Calculations on CaSbSe₂F (P4/nmm) with r²SCAN+rVV10 yield a position of the reflectivity dip of 520 nm and a reflectance at the dip of 41 %.

Calculations on Sc₄Co (I4₁/amd) with r²SCAN yield a position of the reflectivity dip of 670 nm and a reflectance at the dip of 49 %.

With r²SCAN, we obtain for BaCa2Pd2 (C2/m) a position of the reflectivity dip of 400 nm and a reflectance at the dip of 37 %.

Calculations on La3Cu4Au2 (C2/m) with r²SCAN yield a position of the reflectivity dip of 510 nm and a reflectance at the dip of 37 %.

Calculations on Sc₅Zn₂Sb (I4/mcm) with r²SCAN yield a position of the reflectivity dip of 410 nm and a reflectance at the dip of 34 %.

Calculations on MgRh₂As (P4/mmm) with r²SCAN yield a position of the reflectivity dip of 680 nm and a reflectance at the dip of 51 %.

With r²SCAN, we obtain for Y₆As₃TeS₂ (C2/m) a position of the reflectivity dip of 690 nm and a reflectance at the dip of 5 %.

With r²SCAN, we obtain for Heusler Co₂VAl a position of the reflectivity dip of 430 nm and a reflectance at the dip of 62 %.

With r²SCAN, we obtain for ZrTa2Al (P4mm) a position of the reflectivity dip of 560 nm and a reflectance at the dip of 53 %.

Calculations on Sc₄Ge₂C (I4/mmm) with r²SCAN yield a position of the reflectivity dip of 400 nm and a reflectance at the dip of 39 %.

Calculations on Y7Ir2S2 (Imm2) with r²SCAN yield a position of the reflectivity dip of 430 nm and a reflectance at the dip of 34 %.

Calculations on Sr₂NiIrGe₂ (Ibam) with r²SCAN+rVV10 yield a position of the reflectivity dip of 460 nm and a reflectance at the dip of 30 %.

Calculations on NbFeRuIr (Pmmm) with r²SCAN yield a position of the reflectivity dip of 720 nm and a reflectance at the dip of 56 %.

With r²SCAN, we obtain for Hf₂TaSn (P4/mmm) a position of the reflectivity dip of 510 nm and a reflectance at the dip of 45 %.

With r²SCAN, we obtain for Ba₃Pt₂Ag₃ (Cmcm) a position of the reflectivity dip of 550 nm and a reflectance at the dip of 38 %.

With r²SCAN, we obtain for Sc3IrO (R-3c) a position of the reflectivity dip of 590 nm and a reflectance at the dip of 35 %.

Calculations on Sc5Cu2Te (I4/mcm) with r²SCAN yield a position of the reflectivity dip of 430 nm and a reflectance at the dip of 32 %.

Calculations on Sr₂Pt₄As₂P (I-4m2) with r²SCAN yield a position of the reflectivity dip of 520 nm and a reflectance at the dip of 37 %.

With r²SCAN, we obtain for ScHf₃ (Pmmn) a position of the reflectivity dip of 660 nm and a reflectance at the dip of 48 %.

With r²SCAN, we obtain for τ-MnAl (P4/mmm) a position of the reflectivity dip of 400 nm and a reflectance at the dip of 44 %.

Calculations on AgAuSb (F-43m) with r²SCAN yield a position of the reflectivity dip of 590 nm and a reflectance at the dip of 29 %.

Calculations on W8Ru (I4/mmm) with r²SCAN yield a position of the reflectivity dip of 580 nm and a reflectance at the dip of 52 %.

With r²SCAN, we obtain for V₂CrFe (P4/mmm) a position of the reflectivity dip of 630 nm and a reflectance at the dip of 53 %.

With r²SCAN, we obtain for La₂YSn (P4/mmm) a position of the reflectivity dip of 430 nm and a reflectance at the dip of 43 %.